* TaCo (Pm-3m): PBEsol+DMFT (remark: not the ground state) largest lasting moment of a d shell in the paramagnet 0.824 μB, largest instantaneous moment of a d shell 1.589 μB, mass enhancement of the quasiparticles 2.197
* orthorhombic BaB$_5$O$_7$F$_3$ (Cmc2$_1$, No. 36): r²SCAN strongest Raman line 143 cm-1, strongest Raman line percent of area 10, strongest Raman line efficiency 5.8 ×10⁻⁹ per cm per sr, total Raman efficiency 58 ×10⁻⁹ per cm per sr, mean electronic permittivity 2.32
* MgTiNiCu (F-43m): r²SCAN mean Bader charge (Mg) 1.57 e, mean Bader charge (Ti) 1.29 e, mean Bader charge (Ni) -1.56 e, mean Bader charge (Cu) -1.30 e
* Au12Zn3Al (P4/mmm): r²SCAN permittivity at 633 nm (ε1) -8.1, permittivity at 633 nm (ε2) 6.8
* antifluorite Na2S (Fm-3m), P on S's site, in the growth that favours it most: r²SCAN with HSE06 band edges formation energy with Fermi level in mid gap 1.05 eV
* orthorhombic Mn$_5$Ga$_3$ (Cmmm, No. 65): r²SCAN nearest neighbours (Mn–Ga) 2.65 Å, nearest neighbours (Mn–Mn) 2.69 Å
* orthorhombic Ba$_2$CuO$_3$ (Immm, No. 71): r²SCAN density 6.278 g/cm³, mean distance to the nearest neighbour 2.200 Å, lattice constant a 3.798 Å, lattice constant b 4.116 Å, mean distance from the Ba site to its 7 nearest neighbours 2.755 Å
* (100)-oriented tetragonal SrAgZnSi$_2$ surface (I-4m2, No. 119), t$_{film}$ = 6.4 Å: HSE06 (remark: doubtful: it includes the strain energy of another functional's geometry) surface energy 1.04 J/m²
* tetragonal Ni$_2$RuPt (I-4m2, No. 119): r²SCAN states at Fermi level with spin-orbit coupling 1.17 per eV per atom, cohesive energy with spin-orbit coupling 5.06 eV/atom
* (11-20)-oriented hexagonal Sc$_2$GeTe surface (P6$_3$/mmc, No. 194), t$_{film}$ = 4.0 Å: HSE06 computed band gap 1.07 eV
* monoclinic Sr$_6$Te$_3$SeS$_2$ (C2/m, No. 12): r²SCAN+rVV10 nearest neighbours (Sr–S) 3.08 Å, nearest neighbours (Sr–Se) 3.14 Å, nearest neighbours (Sr–Te) 3.25 Å
* monoclinic PbMn$_2$Br$_6$ (C2/m, No. 12): HSE06 sizes of the largest moments within atomic spheres (Mn) 4.57 μB
* monoclinic Tl$_3$Bi$_2$InS$_6$ (C2/m, No. 12): HSE06 computed least direct gap 1.64 eV, computed band gap with spin-orbit coupling 1.10 eV, computed least direct gap with spin-orbit coupling 1.27 eV
* tetragonal TiMoSn$_4$ (I4/mcm, No. 140): r²SCAN reflectance (450 nm) 48 %, reflectance (550 nm) 48 %, reflectance (633 nm) 51 %, reflectance (650 nm) 51 %
* cubic Co$_4$RhIr (F-43m, No. 216): r²SCAN plasma frequency 5.48 eV, rms Fermi velocity 4.87 ×10⁵ m/s, resistivity times mean free path 9.60 ×10⁻¹⁶ Ω m², spin polarisation of current 39 %
* tetragonal LiUO$_2$(PO$_4$)·4H$_2$O (P4/n, No. 85): HSE06 computed band gap 4.86 eV